First-principles data

NbPdSe5 (space group Cmcm) by r2SCAN+rVV10 → niobium electric field gradient (V_zz) -3.49 ×10²¹ V/m², Nb quadrupolar asymmetry parameter η_Q 0.39, Nb quadrupolar coupling magnitude 27.0 MHz, frequency of the uppermost Nb NQR line 4.45 MHz
MoPt4Rh2 (space group C2/m, no. 12) by r2SCAN → molybdenum electric field gradient (V_zz) -1.52 ×10²¹ V/m², Mo quadrupolar coupling magnitude 0.809 MHz, frequency of the uppermost Mo NQR line 0.232 MHz, rhodium electric field gradient (V_zz) -2.85 ×10²¹ V/m², Rh quadrupolar asymmetry parameter η_Q 0.69